Calculated properties

orthorhombic AlHf<sub>2</sub>SiGe [No. 44] was studied in GGA-PBEsol, where its cell volume equals 169.0 Å³ and its number of atoms in the cell equals 10.
CaLaIr [I4mm] was studied in MACE-MPA-0 (machine-learned potential), where its volume of the unit cell equals 173.2 Å³ and its number of atoms in the cell equals 6.
Within DFT-LDA, wurtzite AlAs [No. 186] is found to have a unit cell volume of 89.50 Å³ and a number of atoms in the cell of 4.
Within r2SCAN+D4, monoclinic ThTe<sub>2</sub>Br<sub>2</sub> [No. 12] is found to have a unit cell volume (20 atoms) of 719.2 Å³ and a volume per atom of 35.96 Å³.